| Crystal | Symmetry | System | Method | Remark | Result |
|---|---|---|---|---|---|
| CuPtGaO4 | Imma | holes | r2SCAN with spin–orbit coupling | The undoped crystal's own electrons and holes change the coefficient by 10 μV/K or more up to 10¹⁹ per cm³ at 600 K and up to 10²⁰ at 900 K, and the second set's often at heavier doping and lower temperature too. Those values, of which some even have their sign reversed, hang on the gap, and on giving electrons and holes the same relaxation time. r2SCAN usually makes a gap too narrow. HSE06 gives these bands a gap of 1.43 eV; The holes are so heavy that they may hop rather than move in bands, which the calculation assumes | Seebeck coefficient at 300 K (doping 1e+18 per cm³) 728 μV/K; Seebeck coefficient at 300 K (doping 1e+19 per cm³) 531 μV/K; Seebeck coefficient at 300 K (doping 1e+20 per cm³) 336 μV/K; Seebeck coefficient at 300 K (doping 1e+21 per cm³) 168 μV/K |
| CuAuTeSe3 | P21/m | electrons | HSE06 with spin–orbit coupling | - | Seebeck coefficient at 300 K (doping 1e+18 per cm³) -398 μV/K; Seebeck coefficient at 300 K (doping 1e+19 per cm³) -206 μV/K; Seebeck coefficient at 300 K (doping 1e+20 per cm³) -64 μV/K |
| La4PdO7 | C2/m | electrons | HSE06 with spin–orbit coupling | - | Seebeck coefficient at 300 K (doping 1e+18 per cm³) -545 μV/K; Seebeck coefficient at 300 K (doping 1e+19 per cm³) -348 μV/K; Seebeck coefficient at 300 K (doping 1e+20 per cm³) -161 μV/K; Seebeck coefficient at 300 K (doping 1e+21 per cm³) -36 μV/K |
| Rh₃InSnSe₂ | R3̄m | conduction-band electrons | r2SCAN with spin–orbit coupling | The undoped crystal's own electrons and holes change the coefficient by 10 μV/K or more up to 10²¹ per cm³ at 300 K, up to 10²¹ at 600 K and up to 10²¹ at 900 K, and the second set's often at heavier doping and lower temperature too. Those values hang on the overlap, and on giving electrons and holes the same relaxation time. r2SCAN can close a real gap. HSE06 gives these bands no gap | Seebeck coefficient at 300 K (doping 1e+18 per cm³) -17 μV/K; Seebeck coefficient at 300 K (doping 1e+19 per cm³) -17 μV/K; Seebeck coefficient at 300 K (doping 1e+20 per cm³) -19 μV/K; Seebeck coefficient at 300 K (doping 1e+21 per cm³) -25 μV/K |
| La₂OS₂ | P2₁/c | hole-type charge carriers | r2SCAN with spin–orbit coupling | - | Seebeck coefficient at 300 K (doping 1e+18 per cm³) 601 μV/K; Seebeck coefficient at 300 K (doping 1e+19 per cm³) 403 μV/K; Seebeck coefficient at 300 K (doping 1e+20 per cm³) 210 μV/K; Seebeck coefficient at 300 K (doping 1e+21 per cm³) 45 μV/K |
| monoclinic Ba₂TiO₄ | - | hole-type charge carriers | HSE06 with spin–orbit coupling | - | Seebeck coefficient at 300 K (doping 1e+18 per cm³) 630 μV/K; Seebeck coefficient at 300 K (doping 1e+19 per cm³) 432 μV/K; Seebeck coefficient at 300 K (doping 1e+20 per cm³) 238 μV/K; Seebeck coefficient at 300 K (doping 1e+21 per cm³) 81 μV/K |
| C₂H₃KS₃ | P2₁/c | hole-type charge carriers | r2SCAN with spin–orbit coupling | The holes are so heavy that they may hop rather than move in bands, which the calculation assumes | Seebeck coefficient at 300 K (doping 1e+18 per cm³) 746 μV/K; Seebeck coefficient at 300 K (doping 1e+19 per cm³) 548 μV/K; Seebeck coefficient at 300 K (doping 1e+20 per cm³) 349 μV/K; Seebeck coefficient at 300 K (doping 1e+21 per cm³) 146 μV/K |
| Na₂HPO₄ | P2₁/c | conduction-band electrons | r2SCAN with spin–orbit coupling | - | Seebeck coefficient at 300 K (doping 1e+18 per cm³) -406 μV/K; Seebeck coefficient at 300 K (doping 1e+19 per cm³) -215 μV/K; Seebeck coefficient at 300 K (doping 1e+20 per cm³) -69 μV/K |
| ordered AgGa₀.₅Al₀.₅Se₂ | I4̄ | conduction-band electrons | r2SCAN with spin–orbit coupling | - | Seebeck coefficient at 300 K (doping 1e+18 per cm³) -245 μV/K; Seebeck coefficient at 300 K (doping 1e+19 per cm³) -89 μV/K; Seebeck coefficient at 300 K (doping 1e+20 per cm³) -24 μV/K |
| CsSmS2 | R-3m | holes | DFT-HSE06 | - | Seebeck coefficient at 300 K (doping 1e+18 per cm³) 574 μV/K; Seebeck coefficient at 300 K (doping 1e+19 per cm³) 377 μV/K; Seebeck coefficient at 300 K (doping 1e+20 per cm³) 191 μV/K; Seebeck coefficient at 300 K (doping 1e+21 per cm³) 80 μV/K |
| CsDyS₂ | R3̄m | hole-type charge carriers | r2SCAN with spin–orbit coupling | - | Seebeck coefficient at 300 K (doping 1e+18 per cm³) 525 μV/K; Seebeck coefficient at 300 K (doping 1e+19 per cm³) 332 μV/K; Seebeck coefficient at 300 K (doping 1e+20 per cm³) 168 μV/K; Seebeck coefficient at 300 K (doping 1e+21 per cm³) 68 μV/K |
| SrAlH₅ | Pbcm | conduction-band electrons | HSE06 with spin–orbit coupling | - | Seebeck coefficient at 300 K (doping 1e+18 per cm³) -459 μV/K; Seebeck coefficient at 300 K (doping 1e+19 per cm³) -264 μV/K; Seebeck coefficient at 300 K (doping 1e+20 per cm³) -98 μV/K |
| NaGe₂N₃ | Cmc2₁ | hole-type charge carriers | r2SCAN with spin–orbit coupling | - | Seebeck coefficient at 300 K (doping 1e+18 per cm³) 742 μV/K; Seebeck coefficient at 300 K (doping 1e+19 per cm³) 544 μV/K; Seebeck coefficient at 300 K (doping 1e+20 per cm³) 346 μV/K; Seebeck coefficient at 300 K (doping 1e+21 per cm³) 158 μV/K |
| struvite-type KMgAsO₄·6H₂O | - | conduction-band electrons | HSE06 with spin–orbit coupling | - | Seebeck coefficient at 300 K (doping 1e+18 per cm³) -409 μV/K; Seebeck coefficient at 300 K (doping 1e+19 per cm³) -218 μV/K; Seebeck coefficient at 300 K (doping 1e+20 per cm³) -70 μV/K |
| CaScO(AsO₄) | C2/c | hole-type charge carriers | r2SCAN with spin–orbit coupling | - | Seebeck coefficient at 300 K (doping 1e+18 per cm³) 716 μV/K; Seebeck coefficient at 300 K (doping 1e+19 per cm³) 517 μV/K; Seebeck coefficient at 300 K (doping 1e+20 per cm³) 320 μV/K; Seebeck coefficient at 300 K (doping 1e+21 per cm³) 120 μV/K |
| YBi2InO6 | P21/c | holes | HSE06 with spin–orbit coupling | - | Seebeck coefficient at 300 K (doping 1e+18 per cm³) 738 μV/K; Seebeck coefficient at 300 K (doping 1e+19 per cm³) 540 μV/K; Seebeck coefficient at 300 K (doping 1e+20 per cm³) 343 μV/K; Seebeck coefficient at 300 K (doping 1e+21 per cm³) 156 μV/K |
| NaVO₂F₂ | P2₁ | hole-type charge carriers | r2SCAN with spin–orbit coupling | - | Seebeck coefficient at 300 K (doping 1e+18 per cm³) 758 μV/K; Seebeck coefficient at 300 K (doping 1e+19 per cm³) 559 μV/K; Seebeck coefficient at 300 K (doping 1e+20 per cm³) 361 μV/K; Seebeck coefficient at 300 K (doping 1e+21 per cm³) 163 μV/K |
| beta-NaFeO2-type LiGaS₂ | - | hole-type charge carriers | r2SCAN with spin–orbit coupling | - | Seebeck coefficient at 300 K (doping 1e+18 per cm³) 532 μV/K; Seebeck coefficient at 300 K (doping 1e+19 per cm³) 337 μV/K; Seebeck coefficient at 300 K (doping 1e+20 per cm³) 170 μV/K; Seebeck coefficient at 300 K (doping 1e+21 per cm³) 69 μV/K |
| scheelite-type BaWO₄ | I4₁/a | hole-type charge carriers | r2SCAN with spin–orbit coupling | The holes are so heavy that they may hop rather than move in bands, which the calculation assumes | Seebeck coefficient at 300 K (doping 1e+18 per cm³) 744 μV/K; Seebeck coefficient at 300 K (doping 1e+19 per cm³) 546 μV/K; Seebeck coefficient at 300 K (doping 1e+20 per cm³) 353 μV/K; Seebeck coefficient at 300 K (doping 1e+21 per cm³) 180 μV/K |
| MgAsS3 | C2/m | electrons | r2SCAN with spin–orbit coupling | - | Seebeck coefficient at 300 K (doping 1e+18 per cm³) -573 μV/K; Seebeck coefficient at 300 K (doping 1e+19 per cm³) -375 μV/K; Seebeck coefficient at 300 K (doping 1e+20 per cm³) -184 μV/K; Seebeck coefficient at 300 K (doping 1e+21 per cm³) -52 μV/K |
| kermesite (Sb₂OS₂) | P1̄ | conduction-band electrons | r2SCAN with spin–orbit coupling | - | Seebeck coefficient at 300 K (doping 1e+18 per cm³) -528 μV/K; Seebeck coefficient at 300 K (doping 1e+19 per cm³) -332 μV/K; Seebeck coefficient at 300 K (doping 1e+20 per cm³) -146 μV/K; Seebeck coefficient at 300 K (doping 1e+21 per cm³) -13 μV/K |
| BiScSe₃ | R3m | conduction-band electrons | r2SCAN with spin–orbit coupling | The undoped crystal's own electrons and holes change the coefficient by 10 μV/K or more up to 10¹⁸ per cm³ at 600 K and up to 10¹⁹ at 900 K, and the second set's often at heavier doping and lower temperature too. Those values hang on the gap, and on giving electrons and holes the same relaxation time. r2SCAN usually makes a gap too narrow. HSE06 gives these bands a gap of 0.65 eV | Seebeck coefficient at 300 K (doping 1e+18 per cm³) -396 μV/K; Seebeck coefficient at 300 K (doping 1e+19 per cm³) -204 μV/K; Seebeck coefficient at 300 K (doping 1e+20 per cm³) -78 μV/K; Seebeck coefficient at 300 K (doping 1e+21 per cm³) -10 μV/K |
| CaZn2N2 | P-3m1 | electrons | HSE06 with spin–orbit coupling | - | Seebeck coefficient at 300 K (doping 1e+18 per cm³) -278 μV/K; Seebeck coefficient at 300 K (doping 1e+19 per cm³) -110 μV/K; Seebeck coefficient at 300 K (doping 1e+20 per cm³) -30 μV/K |
| CaLa4Cu6S10 | P-1 | holes | r2SCAN with spin–orbit coupling | - | Seebeck coefficient at 300 K (doping 1e+18 per cm³) 514 μV/K; Seebeck coefficient at 300 K (doping 1e+19 per cm³) 319 μV/K; Seebeck coefficient at 300 K (doping 1e+20 per cm³) 155 μV/K; Seebeck coefficient at 300 K (doping 1e+21 per cm³) 55 μV/K |